DFT results

Calculations on Sc3In2N5 (space group C2/m) with PET-MAD-S 1.6 (machine-learned potential) yield a volume of the conventional unit cell (20 atoms) of 235.6 Å³.

Calculations on NaTmO2 (space group R-3m) with DFT (r2SCAN) yield a cell volume V (hexagonal axes) of 157.8 Å³ and a number of formula units Z of 3.

Calculations on Li2RhSb (space group F-43m, #216) with WC yield a volume of the unit cell (Z = 4) of 241.3 Å³.

Calculations on Pt2CuAl4 (space group R-3m) with SevenNet-0 (machine-learned potential) yield a cell volume V (hexagonal axes) of 323.6 Å³, a number of formula units Z of 3 and a volume per atom of 15.41 Å³.

Calculations on Mg2ZnCdSeTe3 (space group Pm, #6) with DFT-PBEsol yield a cell volume of 242.6 Å³, a number of formula units Z of 1 and a volume per atom of 30.32 Å³.

With r2SCAN+U+rVV10, we obtain for KNbVF6 (space group Pmmm, #47) a unit cell volume of 142.0 Å³, a number of formula units Z of 1 and a volume per atom of 15.78 Å³.

With DFT (r2SCAN), we obtain for In2Te (space group Fmmm, #69) a unit cell volume (Z = 8) of 713.8 Å³.

With DFT-PBE, we obtain for HoNiSi (space group Pnma, #62) a unit cell volume of 202.8 Å³ and a number of atoms in the cell of 12.

Calculations on Cu2Ga2TeS3 (space group C2) with hybrid DFT (HSE06) yield a cell volume of 334.7 Å³ and a number of atoms in the cell of 16.

With DFT (r2SCAN), we obtain for α-MnMoO4 a volume of the unit cell of 678.7 Å³ and a number of formula units Z of 8.

With hybrid DFT (HSE06), we obtain for Be3HgS4 (space group P-43m, #215) a cell volume V of 135.2 Å³ and a number of formula units Z of 1.

With SevenNet-l3i5 (machine-learned potential), we obtain for Ca2NdRuO6 (space group Fm-3m, #225) a unit-cell volume of 596.3 Å³ and a number of formula units Z of 4.

Calculations on Ga5NAs4 (space group I-4, #82) with GFN1-xTB (tight binding) yield a unit cell volume of 424.1 Å³, a number of atoms in the cell of 20 and a volume per atom of 21.20 Å³.

With hybrid DFT (HSE06), we obtain for IrRh3 (space group Pmmm) a volume of the unit cell (Z = 1) of 54.38 Å³.

Calculations on BeSc2P2S (space group P-6m2, #187) with PET-MAD-S 1.6+D3(BJ) (machine-learned potential) yield a conventional cell volume of 125.9 Å³, a number of formula units Z of 1 and a volume per atom of 20.98 Å³.

With PET-OMat-S (machine-learned potential), we obtain for LiMg14Ti (space group Amm2, #38) a unit-cell volume (32 atoms) of 705.8 Å³.

With DFT (r2SCAN), we obtain for Hf6Sn2As (space group P-62m, #189) a volume of the conventional unit cell of 188.1 Å³ and a number of formula units Z of 1.

With SOGGA11, we obtain for TiTaMoCo (space group Imm2, #44) a cell volume (8 atoms) of 124.4 Å³ and a volume per atom of 15.55 Å³.

Calculations on Hf4Au4InGa3 (space group P-43m, #215) with MACE-MPA-0 (machine-learned potential) yield a conventional cell volume of 253.6 Å³ and a number of formula units Z of 1.

Calculations on Rb2CuCdF6 (space group Cmmm, #65) with r2SCAN+U yield a volume of the conventional unit cell of 307.8 Å³ and a number of atoms in the cell of 20.

Calculations on Nb6IrRh (space group Pm-3, #200) with DFT (r2SCAN) yield a cell volume V (Z = 1) of 136.4 Å³ and a volume per atom of 17.05 Å³.

Calculations on CuMnFeO4 (space group P4122, #91) with PBE0 yield a unit cell volume of 300.4 Å³ and a number of formula units Z of 4.

Calculations on AlB2PAs2 (space group Imm2) with hybrid DFT (HSE06) yield a unit cell volume of 187.6 Å³ and a number of formula units Z of 2.

Calculations on Sn3S5Se (space group Cm) with r2SCAN+D3(BJ) yield a unit-cell volume of 425.0 Å³ and a number of formula units Z of 2.